With r²SCAN, we obtain for Al5Y3S12 (No. 230) an isochoric heat capacity (50 K) of 76 J/(mol K), an isochoric heat capacity (100 K) of 220 J/(mol K), an isochoric heat capacity (200 K) of 378 J/(mol K), an isochoric heat capacity (298 K) of 436 J/(mol K), an isochoric heat capacity (600 K) of 482 J/(mol K) and an isochoric heat capacity (1000 K) of 492 J/(mol K).